First-principles data

Formula  Symmetry  Functional  Remark  Result
ZnTe  F-43m  WC  -  conventional cell volume (8 atoms) 230.4 Å³
33R-carborundum  -  DFT (PBE)  -  cell volume V (hexagonal axes) 692.7 Å³; number of atoms in the cell 66
CoSi2Bi  P-3  r2SCAN+rVV10  -  cell volume V (Z = 20) 1492 Å³
KHgBC3N3Cl  P21/c  r2SCAN meta-GGA  -  cell volume V (Z = 4) 788.0 Å³; volume per atom 19.70 Å³
FeMg<sub>3</sub>O<sub>4</sub>  Pm-3m  SevenNet-l3i5 (machine-learned potential)  not the ground state  volume of the unit cell (Z = 1) 78.65 Å³; volume per atom 9.831 Å³
Ru<sub>2</sub>Ta<sub>2</sub>CN<sub>3</sub>  C2/m  DFT (PBE)  -  unit cell volume (Z = 2) 169.0 Å³
copper aluminum sulfide  P6<sub>3</sub>/mmc  r2SCAN meta-GGA  -  unit cell volume (8 atoms) 148.0 Å³
lanthanum sesquiselenide  Fddd  DFT (PBEsol)  -  unit cell volume 2714 Å³; number of atoms in the cell 80
ordered Ta<sub>0.5</sub>Nb<sub>0.5</sub>  P4/nmm  MACE-MPA-0 (machine-learned potential)  -  unit-cell volume (8 atoms) 146.5 Å³
Ir<sub>2</sub>RuVO<sub>8</sub>  Immm  HSE06 hybrid DFT  -  cell volume V 247.3 Å³; number of atoms in the cell 24; volume per atom 10.30 Å³
ZnAuTi<sub>2</sub>Sb<sub>3</sub>  Cm  r2SCAN meta-GGA  -  conventional cell volume (56 atoms) 1143 Å³
ordered YSc<sub>0.5</sub>In<sub>0.5</sub>N<sub>2</sub>  I4/mmm  DFT (PBE)  -  unit cell volume 218.0 Å³; number of atoms in the cell 16
CuTi<sub>6</sub>TeSe  P-6  r2SCAN meta-GGA  -  unit cell volume (9 atoms) 149.9 Å³
SrInAlS4  P4/nbm  PET-OMat-S (machine-learned potential)  -  volume of the unit cell 365.9 Å³; number of atoms in the cell 14
Al<sub>2</sub>AuPd  P4/mmm  DFT (PBEsol)  -  unit cell volume (Z = 1) 59.74 Å³
cadmium tin diphosphide  R3m  PET-OMAD-S (machine-learned potential)  -  unit cell volume (hexagonal axes, Z = 3) 302.8 Å³